* CuHg2BSe4 [I-4]: r2SCAN volume of the conventional unit cell (16 atoms) 358.7 Å³, volume per atom 22.42 Å³
* SrCaTi2O6 [Fm-3m]: PBE volume of the conventional unit cell (40 atoms) 480.4 Å³
* Co1 Ga4 Rh2 Sc1 [R-3m, No. 166]: r2SCAN volume of the conventional unit cell (hexagonal axes) 357.6 Å³, number of formula units Z 3, volume per atom 14.90 Å³
* C4 Si3 Ta1 [P3m1, No. 156]: PET-OMat-S (machine-learned potential) volume of the conventional unit cell (Z = 1) 91.48 Å³
* Ba3 P6 Si4 [P21/m, No. 11]: r2SCAN volume of the conventional unit cell 632.8 Å³, number of formula units Z 2
* NbNiSi [F-43m]: LAK volume of the conventional unit cell 187.0 Å³, number of atoms in the cell 12
* BeHgZn6S8 [P3m1]: PET-MAD-S 1.6 (machine-learned potential) volume of the conventional unit cell (16 atoms) 314.8 Å³
* La1 Lu1 O7 Zr2 [Imma, No. 74]: r2SCAN volume of the conventional unit cell (44 atoms) 597.6 Å³, volume per atom 13.58 Å³
* Cu2 In1 O4 Sc1 [C2/m, No. 12]: PBEsol+U volume of the conventional unit cell 211.8 Å³, number of formula units Z 2
* PdCoGe2 [Pmm2]: MACE-MPA-0 (machine-learned potential) volume of the conventional unit cell (4 atoms) 57.75 Å³
* Heusler Ru2MnGa [Fm-3m]: r2SCAN volume of the conventional unit cell (Z = 4) 211.7 Å³, volume per atom 13.23 Å³
* Ca2 O4 Ti1 [I4/mmm, No. 139]: PBEsol volume of the conventional unit cell 171.4 Å³, number of formula units Z 2, volume per atom 12.24 Å³
* zinc cyanamide [P63/mmc, No. 194]: PET-MAD-S 1.6 (machine-learned potential) volume of the conventional unit cell 84.43 Å³, number of formula units Z 2
* Al2 As3 B1 [P3m1, No. 156]: PBEsol volume of the conventional unit cell (Z = 1) 118.8 Å³, volume per atom 19.81 Å³
* Be1 Cd2 Te3 [Cmc21, No. 36]: r²SCAN+rVV10 volume of the conventional unit cell (Z = 4) 716.9 Å³, volume per atom 29.87 Å³
* copper metavanadate [P-1, No. 2]: PBE volume of the conventional unit cell 122.5 Å³, number of formula units Z 1
* Ba1 In3 Mg1 [I-4m2, No. 119]: PBEsol volume of the conventional unit cell 285.4 Å³, number of formula units Z 2
* double perovskite calcium magnesium tungstate: r2SCAN volume of the conventional unit cell (Z = 2) 230.6 Å³
* Fe2PtNi [Pmm2]: PET-OMat-S (machine-learned potential) volume of the conventional unit cell (12 atoms) 151.8 Å³, volume per atom 12.65 Å³
* Au4 Rh1 [I4/m, No. 87]: PET-OMat-S (machine-learned potential) volume of the conventional unit cell 171.0 Å³, number of formula units Z 2
* As2 O1 Sr4 [I4/mmm, No. 139]: PBEsol volume of the conventional unit cell 376.0 Å³, number of formula units Z 2, volume per atom 26.86 Å³
* B23 H1 Nb11 V1 [P1, No. 1]: r2SCAN volume of the conventional unit cell (36 atoms) 327.6 Å³
* CeYSc2O6 [P21/m]: r²SCAN+U volume of the conventional unit cell 254.2 Å³, number of formula units Z 2
* strontium bromide iodide [Pnma, No. 62]: r²SCAN+rVV10 volume of the conventional unit cell 396.4 Å³, number of formula units Z 4, volume per atom 33.03 Å³
* Ge1 Se6 Sn2 [C2/m, No. 12]: rev-vdW-DF2 volume of the conventional unit cell (Z = 2) 454.1 Å³, volume per atom 25.23 Å³
* NaPb2GaO6 [R3]: r2SCAN volume of the conventional unit cell (hexagonal axes, 30 atoms) 377.4 Å³
* Ga2 N2 Ti3 [P-3m1, No. 164]: r2SCAN volume of the conventional unit cell (Z = 2) 178.6 Å³
* CsCl-type ZnAu: r2SCAN volume of the conventional unit cell 31.18 Å³, number of atoms in the cell 2
* Na1 P1 Sn1 [P63mc, No. 186]: LDA volume of the conventional unit cell (6 atoms) 145.0 Å³, volume per atom 24.17 Å³
* As3 H4 P1 Ra4 [R3m, No. 160]: PET-MAD-S 1.6 (machine-learned potential) volume of the conventional unit cell (hexagonal axes, 36 atoms) 982.2 Å³
* C3 Ta1 Ti2 [Pnma, No. 62]: r2SCAN volume of the conventional unit cell 251.8 Å³, number of formula units Z 4
* Sc3TiFe2Si4 [Cm]: r2SCAN volume of the conventional unit cell 316.8 Å³, number of atoms in the cell 20